Computed values

Compound	Space group	Theory	Result
C4H10CaN2O10	C2/c, monoclinic	r2SCAN+rVV10 shifted to the HSE06 gap	n(589 nm) at 45° from the a axis 1.51; refractive index along the b axis at 589 nm 1.65; refractive index at 589 nm at 32° to the c axis 1.66
tin sesquioxide	R-3, rhombohedral	r2SCAN+rVV10 shifted to the HSE06 gap	refractive index at 589 nm (E ⊥ c) 2.21; index of refraction for c-polarized light (589 nm) 2.11
Li4Y3AsS8	R-3m, rhombohedral	r2SCAN shifted to the HSE06 gap	refractive index at 589 nm (E ⊥ c) 2.90; index of refraction for c-polarized light (589 nm) 2.68
AgInGa2Cl8	P-3, trigonal	r2SCAN+rVV10 shifted to the HSE06 gap	refractive index at 589 nm (E ⊥ c) 1.88; index of refraction for c-polarized light (589 nm) 1.87